DFT results

compound  space group  theory  result
Y-Mn-Co compound Y2Mn5Co12  R-3m  DFT-PBE  cell volume V (hexagonal axes) 712.5 Å³; number of formula units Z 3
V-Ni compound V2Ni3  I4/mmm  DFT-r2SCAN  unit cell volume 113.6 Å³; number of formula units Z 2
RaVN2F4  I-4m2  DFT-HSE06  cell volume (Z = 2) 257.4 Å³
Ag-In-Sn compound Ag6InSn  P4/mmm  DFT (LDA)  unit cell volume 140.7 Å³; number of atoms in the cell 8
Pd2Si  P-62m  PET-OMat-S (machine-learned potential)  unit-cell volume (Z = 3) 129.6 Å³
Pb2Sn2HgTe5  Cm  BEEF-vdW  unit-cell volume 715.4 Å³; number of atoms in the cell 20
Hf-Mo compound Hf3Mo  R-3m  DFT-r2SCAN  volume of the unit cell (hexagonal axes) 238.8 Å³; number of formula units Z 3; volume per atom 19.90 Å³
WReO5(OH)  Pm  DFT-r2SCAN  unit-cell volume 108.4 Å³; number of atoms in the cell 9
Li-Ni-Sn compound Li2NiSn  F-43m  DFT-r2SCAN  volume of the conventional unit cell 229.9 Å³; number of atoms in the cell 16
tantalum antimonide (Ta3Sb)  Pm-3n  DFT-r2SCAN  cell volume (8 atoms) 146.3 Å³
lanthanum titanium aluminum oxide (LaTiAl2O6)  Imm2  MACE-MPA-0 (machine-learned potential)  cell volume (Z = 2) 207.0 Å³
AgAlSiS4  C2  DFT-r2SCAN  volume of the unit cell (42 atoms) 922.7 Å³